First-principles data

DFT-r2SCAN run on NaClO3 in P213 finished: bulk over shear modulus = 1.95, longitudinal sound speed = 4.51 km/s, transverse sound speed = 2.49 km/s, mean sound speed = 2.77 km/s, Debye temperature = 343 K, minimum lattice thermal conductivity = 0.91 W/(m K); vs measured: longitudinal speed of sound 4.29 km/s (298 K), transverse speed of sound 2.337 km/s (cubic, 298 K, Hill average of single-crystal constants, resonance), Debye temperature 322.3 K (cubic, 298 K, from elastic constants, Hill average, from room-temperature elastic constants, ultrasonic pulse)
DFT-r2SCAN run on tetragonal Y5Co2Al in I4/mcm (remark: metallic, and in good metals electrons carry most of the heat) finished: bulk over shear modulus = 2.40, longitudinal sound speed = 4.22 km/s, transverse sound speed = 2.18 km/s, mean sound speed = 2.45 km/s, Debye temperature = 250 K, minimum lattice thermal conductivity = 0.56 W/(m K)
DFT-r2SCAN run on tetragonal La4Cu2O in I4/mmm (remark: metallic, and in good metals electrons carry most of the heat) finished: bulk over shear modulus = 2.81, longitudinal sound speed = 3.79 km/s, transverse sound speed = 1.86 km/s, mean sound speed = 2.09 km/s, Debye temperature = 211 K, minimum lattice thermal conductivity = 0.48 W/(m K)
DFT-r2SCAN run on rhombohedral Sc4IrPd2Sn in R-3m (remark: metallic, and in good metals electrons carry most of the heat) finished: bulk over shear modulus = 3.22, longitudinal sound speed = 4.61 km/s, transverse sound speed = 2.16 km/s, mean sound speed = 2.43 km/s, Debye temperature = 273 K, minimum lattice thermal conductivity = 0.71 W/(m K)
DFT-r2SCAN run on orthorhombic Sc5MgIn4 in Pmmm (remark: metallic, and in good metals electrons carry most of the heat) finished: bulk over shear modulus = 1.70, longitudinal sound speed = 4.79 km/s, transverse sound speed = 2.75 km/s, mean sound speed = 3.05 km/s, Debye temperature = 322 K, minimum lattice thermal conductivity = 0.72 W/(m K)
r2SCAN+rVV10 run on monoclinic C10H15Br2Cl3O in P2_1 finished: bulk over shear modulus = 2.47, longitudinal sound speed = 3.08 km/s, transverse sound speed = 1.58 km/s, mean sound speed = 1.77 km/s, Debye temperature = 233 K, minimum lattice thermal conductivity = 0.68 W/(m K)
r2SCAN+rVV10 run on triclinic Zn(AsF6)2 in P-1 finished: bulk over shear modulus = 1.49, longitudinal sound speed = 3.60 km/s, transverse sound speed = 2.14 km/s, mean sound speed = 2.37 km/s, Debye temperature = 311 K, minimum lattice thermal conductivity = 0.85 W/(m K)
DFT-r2SCAN run on tetragonal EuCuSF in P4/nmm finished: bulk over shear modulus = 2.06, longitudinal sound speed = 4.33 km/s, transverse sound speed = 2.35 km/s, mean sound speed = 2.62 km/s, Debye temperature = 308 K, minimum lattice thermal conductivity = 0.78 W/(m K)
r2SCAN+U run on orthorhombic Ba2LaCu2CoO7 in Pmmm finished: bulk over shear modulus = 1.99, longitudinal sound speed = 5.54 km/s, transverse sound speed = 3.04 km/s, mean sound speed = 3.39 km/s, Debye temperature = 420 K, minimum lattice thermal conductivity = 1.1 W/(m K)
DFT-r2SCAN run on hexagonal LaAuCd in P-62m (remark: metallic, and in good metals electrons carry most of the heat) finished: bulk over shear modulus = 3.22, longitudinal sound speed = 3.25 km/s, transverse sound speed = 1.52 km/s, mean sound speed = 1.71 km/s, Debye temperature = 174 K, minimum lattice thermal conductivity = 0.41 W/(m K)
DFT-r2SCAN run on Y3Au4 in R-3 (remark: metallic, and in good metals electrons carry most of the heat) finished: bulk over shear modulus = 3.04, longitudinal sound speed = 3.51 km/s, transverse sound speed = 1.68 km/s, mean sound speed = 1.89 km/s, Debye temperature = 200 K, minimum lattice thermal conductivity = 0.48 W/(m K)
DFT-r2SCAN run on tetragonal Cu4Au4Ga in I4/mmm (remark: metallic, and in good metals electrons carry most of the heat) finished: bulk over shear modulus = 6.62, longitudinal sound speed = 3.57 km/s, transverse sound speed = 1.26 km/s, mean sound speed = 1.44 km/s, Debye temperature = 174 K, minimum lattice thermal conductivity = 0.56 W/(m K)
DFT-r2SCAN run on Sc2Mg3Al3 in Pm (remark: metallic, and in good metals electrons carry most of the heat) finished: bulk over shear modulus = 1.99, longitudinal sound speed = 6.50 km/s, transverse sound speed = 3.56 km/s, mean sound speed = 3.97 km/s, Debye temperature = 439 K, minimum lattice thermal conductivity = 1.0 W/(m K)
DFT-r2SCAN run on orthorhombic Y2CuZn3 in Pmm2 (remark: metallic, and in good metals electrons carry most of the heat) finished: bulk over shear modulus = 2.28, longitudinal sound speed = 4.41 km/s, transverse sound speed = 2.32 km/s, mean sound speed = 2.60 km/s, Debye temperature = 287 K, minimum lattice thermal conductivity = 0.69 W/(m K)
DFT-r2SCAN run on hexagonal Ti5Ga3 in P6_3/mcm (remark: metallic, and in good metals electrons carry most of the heat) finished: bulk over shear modulus = 1.45, longitudinal sound speed = 6.53 km/s, transverse sound speed = 3.91 km/s, mean sound speed = 4.33 km/s, Debye temperature = 506 K, minimum lattice thermal conductivity = 1.2 W/(m K)
DFT-r2SCAN run on tetragonal TaPt3Zn2 in P4/mmm (remark: metallic, and in good metals electrons carry most of the heat) finished: bulk over shear modulus = 2.48, longitudinal sound speed = 4.41 km/s, transverse sound speed = 2.26 km/s, mean sound speed = 2.53 km/s, Debye temperature = 307 K, minimum lattice thermal conductivity = 0.82 W/(m K)